Simulation summary

CsTlI2 (R3m) was studied in PBEsol, where its volume of the conventional unit cell (hexagonal axes, Z = 3) equals 569.8 Å³.
Within r2SCAN+rVV10, LaCr3As3 (C2/c) is found to have a unit cell volume of 2127 Å³, a number of formula units Z of 16 and a volume per atom of 18.99 Å³.
Al6P4AsSb (P3m1) was studied in HISS, where its volume of the unit cell equals 264.1 Å³ and its number of atoms in the cell equals 12.
ZrNbSi2 (Immm) was studied in PBE, where its unit-cell volume (Z = 2) equals 136.2 Å³.
Within r2SCAN+rVV10, SnCs2I4Br2 (I4/mmm) is found to have a unit cell volume (18 atoms) of 734.0 Å³.
Ni2MgLa2 (P4/mbm) was studied in r2SCAN, where its unit-cell volume (Z = 2) equals 226.6 Å³.
K6Zn3O (C2/m) was studied in HSE03, where its unit cell volume (20 atoms) equals 755.1 Å³ and its volume per atom equals 37.75 Å³.
Hf4CN3 (R-3m) was studied in r2SCAN, where its unit cell volume (hexagonal axes, 24 atoms) equals 284.2 Å³ and its volume per atom equals 11.84 Å³.
GaAlZnSe4 (I-4) was studied in r2SCAN, where its volume of the unit cell equals 339.2 Å³, its number of atoms in the cell equals 14 and its volume per atom equals 24.23 Å³.
Within r2SCAN, GaInAs2 (Pmc21) is found to have a unit cell volume of 204.1 Å³ and a number of formula units Z of 2.
BaTiO3 (Amm2) was studied in PBEsol, where its unit cell volume equals 126.9 Å³ and its number of formula units Z equals 2.
Al3RhPt2 (P4/mmm) was studied in AM05, where its volume of the unit cell (Z = 1) equals 83.92 Å³.
Within PBEsol, Sn2PbBaO6 (P4/mmm) is found to have a unit cell volume (Z = 1) of 137.6 Å³.
CoZr2 (I4/mcm) was studied in PET-OMat-S (machine-learned potential), where its cell volume equals 222.1 Å³, its number of formula units Z equals 4 and its volume per atom equals 18.50 Å³.
olivine-type Ca2SiSe4 was studied in r2SCAN+rVV10, where its unit cell volume (Z = 4) equals 780.6 Å³.
Within r2SCAN, Hf2NiCdO7 (Cmcm) is found to have a volume of the conventional unit cell of 480.9 Å³ and a number of atoms in the cell of 44.
Within PET-OMAD-S (machine-learned potential), NiMg2O4 (Imma) is found to have a cell volume V (28 atoms) of 282.6 Å³.
Within r2SCAN, at 300 K with vibrations, Ni (Fm-3m) is found to have a unit cell volume (4 atoms) of 42.56 Å³ and a volume per atom of 10.64 Å³.
ScZrTaO6 (P42nm) was studied in PBEsol, where its unit cell volume (Z = 2) equals 217.2 Å³.
Within HSE06, GeS2 (Fdd2) is found to have a volume of the unit cell (72 atoms) of 2077 Å³.
Within PBEsol, MoWTaNb (Cmm2) is found to have a volume of the unit cell of 131.1 Å³ and a number of formula units Z of 2.
Within PBE, TaAlEu2O6 (I4/m) is found to have a conventional cell volume (Z = 2) of 239.8 Å³.
IrSr2Ge (Amm2) was studied in r2SCAN, where its volume of the conventional unit cell equals 225.2 Å³, its number of formula units Z equals 2 and its volume per atom equals 28.15 Å³.
Within r2SCAN, Sr2FeCo3Si4 (Cm) is found to have a conventional cell volume (Z = 2) of 334.2 Å³.